Computed values

compound & symmetry & method & unit cell volume [Å³] & number of atoms in the cell \\
\hline
KSrAs & P4/nmm & LAK & 230.4 & 6 \\